orthorhombic Nb3Mn (Immm, #71) | r2SCAN | crystallographic density Dx 8.57 g/cm3 | energy relative to competing phases 99 meV per atom | cohesive energy of the solid 5.55 eV per atom | Fermi-level density of states 0.61 per eV per atom
trigonal NdGeSbO6 (P312, #149) | r2SCAN | crystallographic density Dx 6.21 g/cm3 | energy relative to competing phases -24 meV per atom
monoclinic Hg2ZnTe3 (Cc, #9) | r2SCAN+rVV10 | crystallographic density Dx 7.26 g/cm3 | energy relative to competing phases 5 meV per atom | cohesive energy of the solid 2.04 eV per atom
monoclinic Ag2ZnBr2Cl2 (C2, #5) | r2SCAN+rVV10 | crystallographic density Dx 4.69 g/cm3 | energy relative to competing phases 58 meV per atom | cohesive energy of the solid 2.75 eV per atom